Computed values

## LaY2Cu2 (P4/mbm)
r2SCAN results
convex hull distance ΔE_hull: 97 meV atom⁻¹
atomization energy per atom: 4.09 eV atom⁻¹
Fermi-level density of states: 1.20 per eV per atom
bare Sommerfeld coefficient: 14.20 mJ/(mol K²)
density ρ: 6.04 g/cc

## orthorhombic LiSr2InGe2 (Pnma)
r2SCAN results
convex hull distance ΔE_hull: 0.0 meV atom⁻¹
atomization energy per atom: 3.20 eV atom⁻¹
Fermi-level density of states: 0.009 per eV per atom
bare Sommerfeld coefficient: 0.12 mJ/(mol K²)
density ρ: 4.85 g/cc

## trigonal AgRuTaO6 (P312)
r2SCAN results
convex hull distance ΔE_hull: 74 meV atom⁻¹
atomization energy per atom: 5.38 eV atom⁻¹
Fermi-level density of states: 0.19 per eV per atom
bare Sommerfeld coefficient: 4.05 mJ/(mol K²)
density ρ: 7.33 g/cc
heat of formation with spin-orbit effects included: -1.580 eV atom⁻¹

## monoclinic Pt2TiAl (C2/m)
r2SCAN results
convex hull distance ΔE_hull: 40 meV atom⁻¹
atomization energy per atom: 5.93 eV atom⁻¹
Fermi-level density of states: 0.35 per eV per atom
bare Sommerfeld coefficient: 3.28 mJ/(mol K²)
density ρ: 12.88 g/cc
heat of formation with spin-orbit effects included: -0.996 eV atom⁻¹

## monoclinic Ba3SrAg (Cm)
r2SCAN results
convex hull distance ΔE_hull: 16 meV atom⁻¹
atomization energy per atom: 2.26 eV atom⁻¹
Fermi-level density of states: 0.72 per eV per atom
bare Sommerfeld coefficient: 8.50 mJ/(mol K²)
density ρ: 3.95 g/cc

## monoclinic Au2AgGa (P21/c)
r2SCAN results
convex hull distance ΔE_hull: 55 meV atom⁻¹
atomization energy per atom: 3.23 eV atom⁻¹
Fermi-level density of states: 0.28 per eV per atom
bare Sommerfeld coefficient: 2.64 mJ/(mol K²)
density ρ: 13.71 g/cc
heat of formation with spin-orbit effects included: -0.096 eV atom⁻¹

## monoclinic La2NiGa2 (C2/m)
r2SCAN results
convex hull distance ΔE_hull: 70 meV atom⁻¹
atomization energy per atom: 4.21 eV atom⁻¹
Fermi-level density of states: 0.76 per eV per atom
bare Sommerfeld coefficient: 9.00 mJ/(mol K²)
density ρ: 6.59 g/cc

## Ti4Nb4Zn (I4/mmm)
r2SCAN results
convex hull distance ΔE_hull: 27 meV atom⁻¹
atomization energy per atom: 5.14 eV atom⁻¹
Fermi-level density of states: 1.20 per eV per atom
bare Sommerfeld coefficient: 25.38 mJ/(mol K²)
density ρ: 6.84 g/cc

## YMgCuZn (F-43m)
r2SCAN results
convex hull distance ΔE_hull: 22 meV atom⁻¹
atomization energy per atom: 3.07 eV atom⁻¹
Fermi-level density of states: 0.44 per eV per atom
bare Sommerfeld coefficient: 4.16 mJ/(mol K²)
density ρ: 5.35 g/cc

## rhombohedral Sc4RhPd2 (R-3m)
r2SCAN results
convex hull distance ΔE_hull: 49 meV atom⁻¹
atomization energy per atom: 5.05 eV atom⁻¹
Fermi-level density of states: 0.43 per eV per atom
bare Sommerfeld coefficient: 7.07 mJ/(mol K²)
density ρ: 6.05 g/cc

## MgHf4SnC2 (P-6m2)
r2SCAN results
convex hull distance ΔE_hull: 39 meV atom⁻¹
atomization energy per atom: 6.40 eV atom⁻¹
Fermi-level density of states: 0.30 per eV per atom
bare Sommerfeld coefficient: 5.60 mJ/(mol K²)
density ρ: 10.28 g/cc
heat of formation with spin-orbit effects included: -0.694 eV atom⁻¹

## trigonal Sr9Sn3N2 (P-3m1)
r2SCAN results
convex hull distance ΔE_hull: 0.0 meV atom⁻¹
atomization energy per atom: 3.33 eV atom⁻¹
Fermi-level density of states: 0.49 per eV per atom
bare Sommerfeld coefficient: 16.2 mJ/(mol K²)
density ρ: 4.45 g/cc
heat of formation with spin-orbit effects included: -0.793 eV atom⁻¹

## tetragonal BiFeO4 (I41md)
r2SCAN results
convex hull distance ΔE_hull: 78 meV atom⁻¹
atomization energy per atom: 4.23 eV atom⁻¹
Fermi-level density of states: 0.04 per eV per atom
bare Sommerfeld coefficient: 0.60 mJ/(mol K²)
density ρ: 7.52 g/cc
heat of formation with spin-orbit effects included: -1.104 eV atom⁻¹

## tetragonal HoB2C2 (P4/mbm)
r2SCAN results
convex hull distance ΔE_hull: 0.0 meV atom⁻¹
Fermi-level density of states: 0.17 per eV per atom
bare Sommerfeld coefficient: 2.00 mJ/(mol K²)
density ρ: 6.99 g/cc

## monoclinic La3Mg7Ag4 (C2/m)
r2SCAN results
convex hull distance ΔE_hull: 26 meV atom⁻¹
atomization energy per atom: 2.73 eV atom⁻¹
Fermi-level density of states: 0.71 per eV per atom
bare Sommerfeld coefficient: 23.4 mJ/(mol K²)
density ρ: 4.95 g/cc

## Mg8In2Bi (C2/m)
r2SCAN results
convex hull distance ΔE_hull: 69 meV atom⁻¹
atomization energy per atom: 1.97 eV atom⁻¹
Fermi-level density of states: 0.42 per eV per atom
bare Sommerfeld coefficient: 10.8 mJ/(mol K²)
density ρ: 4.12 g/cc
heat of formation with spin-orbit effects included: -0.078 eV atom⁻¹

## BaFeSi (Cmcm)
r2SCAN+rVV10 results
convex hull distance ΔE_hull: 153 meV atom⁻¹
atomization energy per atom: 4.23 eV atom⁻¹
Fermi-level density of states: 0.61 per eV per atom
bare Sommerfeld coefficient: 4.32 mJ/(mol K²)
density ρ: 4.35 g/cc

## orthorhombic Ta2Co3 (Fdd2)
r2SCAN results
convex hull distance ΔE_hull: 112 meV atom⁻¹
atomization energy per atom: 6.07 eV atom⁻¹
Fermi-level density of states: 0.91 per eV per atom
bare Sommerfeld coefficient: 10.65 mJ/(mol K²)
density ρ: 13.62 g/cc
heat of formation with spin-orbit effects included: -0.061 eV atom⁻¹

## orthorhombic Ce3Ni2Sn7 (Cmmm)
r2SCAN results
convex hull distance ΔE_hull: 0.0 meV atom⁻¹
atomization energy per atom: 4.28 eV atom⁻¹
Fermi-level density of states: 0.42 per eV per atom
bare Sommerfeld coefficient: 12.0 mJ/(mol K²)
density ρ: 7.84 g/cc

## Mg5Rh4Zn (P4/mmm)
r2SCAN results
convex hull distance ΔE_hull: 51 meV atom⁻¹
atomization energy per atom: 3.60 eV atom⁻¹
Fermi-level density of states: 0.39 per eV per atom
bare Sommerfeld coefficient: 9.1 mJ/(mol K²)
density ρ: 6.56 g/cc

## orthorhombic ditungsten carbide (W2C) (Pnnm)
r2SCAN results
convex hull distance ΔE_hull: 116 meV atom⁻¹
atomization energy per atom: 7.85 eV atom⁻¹
Fermi-level density of states: 0.47 per eV per atom
bare Sommerfeld coefficient: 3.33 mJ/(mol K²)
density ρ: 16.91 g/cc
heat of formation with spin-orbit effects included: 0.022 eV atom⁻¹
lab value: W2C (hexagonal): cohesive energy 8.44 eV per atom (atomization energy from thermochemical data at 298 K), density 17.34 g/cm³ (theoretical density), formation enthalpy -26.4 kJ/mol (298 K)

## tetragonal Sc2MgZr (P4/mmm)
r2SCAN results
convex hull distance ΔE_hull: 0.0 meV atom⁻¹
atomization energy per atom: 3.90 eV atom⁻¹
Fermi-level density of states: 0.96 per eV per atom
bare Sommerfeld coefficient: 9.00 mJ/(mol K²)
density ρ: 3.58 g/cc

## trigonal Hf3NbAl2C2 (P3m1)
r2SCAN results
convex hull distance ΔE_hull: 57 meV atom⁻¹
atomization energy per atom: 6.72 eV atom⁻¹
Fermi-level density of states: 0.30 per eV per atom
bare Sommerfeld coefficient: 5.68 mJ/(mol K²)
density ρ: 9.18 g/cc
heat of formation with spin-orbit effects included: -0.728 eV atom⁻¹

## orthorhombic FeCo2B (Pnma)
r2SCAN results
convex hull distance ΔE_hull: 74 meV atom⁻¹
atomization energy per atom: 5.26 eV atom⁻¹
Fermi-level density of states: 0.59 per eV per atom
bare Sommerfeld coefficient: 5.56 mJ/(mol K²)
density ρ: 8.05 g/cc

## tetragonal La2Ni3PtGa4 (P-4m2)
r2SCAN results
convex hull distance ΔE_hull: 32 meV atom⁻¹
atomization energy per atom: 4.57 eV atom⁻¹
Fermi-level density of states: 0.67 per eV per atom
bare Sommerfeld coefficient: 15.8 mJ/(mol K²)
density ρ: 8.63 g/cc
heat of formation with spin-orbit effects included: -0.683 eV atom⁻¹

## orthorhombic Zr3SiC (Cmcm)
r2SCAN results
convex hull distance ΔE_hull: 29 meV atom⁻¹
atomization energy per atom: 6.75 eV atom⁻¹
Fermi-level density of states: 0.52 per eV per atom
bare Sommerfeld coefficient: 6.10 mJ/(mol K²)
density ρ: 6.04 g/cc

## rhombohedral Rh4ZnGa3 (R-3m)
r2SCAN results
convex hull distance ΔE_hull: 0.0 meV atom⁻¹
atomization energy per atom: 4.70 eV atom⁻¹
Fermi-level density of states: 0.17 per eV per atom
bare Sommerfeld coefficient: 3.20 mJ/(mol K²)
density ρ: 10.62 g/cc

## Pt3Cu2Zn (P-3m1)
r2SCAN results
convex hull distance ΔE_hull: 10 meV atom⁻¹
atomization energy per atom: 4.71 eV atom⁻¹
Fermi-level density of states: 0.29 per eV per atom
bare Sommerfeld coefficient: 4.14 mJ/(mol K²)
density ρ: 15.84 g/cc
heat of formation with spin-orbit effects included: -0.306 eV atom⁻¹

## tetragonal TaMnAl2 (P4mm)
r2SCAN results
convex hull distance ΔE_hull: 196 meV atom⁻¹
atomization energy per atom: 4.75 eV atom⁻¹
Fermi-level density of states: 0.46 per eV per atom
bare Sommerfeld coefficient: 4.32 mJ/(mol K²)
density ρ: 8.35 g/cc
heat of formation with spin-orbit effects included: -0.163 eV atom⁻¹

## orthorhombic NiRh3Ga4 (Fmmm)
r2SCAN results
convex hull distance ΔE_hull: 44 meV atom⁻¹
atomization energy per atom: 4.64 eV atom⁻¹
Fermi-level density of states: 0.37 per eV per atom
bare Sommerfeld coefficient: 6.96 mJ/(mol K²)
density ρ: 10.14 g/cc

## antiperovskite Y3InC
r2SCAN results
convex hull distance ΔE_hull: 0.0 meV atom⁻¹
atomization energy per atom: 5.17 eV atom⁻¹
Fermi-level density of states: 0.07 per eV per atom
bare Sommerfeld coefficient: 0.80 mJ/(mol K²)
density ρ: 5.49 g/cc

## CuNiPtS4 (Imma)
r2SCAN results
convex hull distance ΔE_hull: 0.0 meV atom⁻¹
atomization energy per atom: 4.18 eV atom⁻¹
Fermi-level density of states: 0.24 per eV per atom
bare Sommerfeld coefficient: 3.99 mJ/(mol K²)
density ρ: 6.32 g/cc
heat of formation with spin-orbit effects included: -0.463 eV atom⁻¹